DFT results

r²SCAN predicts that YAlC [Cmcm] has a λ⟨ω²⟩ (r2SCAN) of 347 meV² and a r2SCAN logarithmically averaged phonon energy ħω_log of 32.1 meV.